Calculated properties

Task: estimate the DFT-r2SCAN result for monoclinic TaAlSi (space group P2_1/m, #11) (-0.75% biaxial strain in the (010) plane).
Answer: maximum distance from Al to its first-shell neighbors 3.119 Å and strain perpendicular to the (010) plane 0.806 %